First-principles data

NbZrTi2O8 (space group P-4m2) was studied in r²SCAN (remark: another spin order may be lower), where its total magnetic moment equals 0.98 μB per formula unit.